Computed values

Al4ISe2S (Cm) by GGA-PBE => cell volume V 500.8 Å³, number of atoms in the cell 16
Bi1 K2 Rb1 (P6̄m2, hexagonal) by PET-MAD-S 1.6 (machine-learned potential) => cell volume V (Z = 2) 378.3 Å³, volume per atom 47.29 Å³
Bi3 Cu3 S7 Tl2 (Cm, monoclinic) by r²SCAN => cell volume V 708.0 Å³, number of formula units Z 2
Ga1 In1 Mg1 Te4 (I4̄, tetragonal) by r²SCAN+rVV10 => cell volume V 466.5 Å³, number of formula units Z 2
Ca1 N1 Nb1 O2 (Pmc2₁, orthorhombic) by r²SCAN => cell volume V (20 atoms) 248.6 Å³
Ag2 Ba1 Hf1 Se4 (I222, orthorhombic) by rev-vdW-DF2 => cell volume V 449.7 Å³, number of formula units Z 2
Au4 Gd4 Mg5 Tb5 (P4/mmm, tetragonal) by PBE+U => cell volume V (18 atoms) 479.3 Å³, volume per atom 26.63 Å³
F3 N1 (R3m, rhombohedral) by r²SCAN+rVV10 => cell volume V (hexagonal axes, Z = 3) 162.0 Å³, volume per atom 13.50 Å³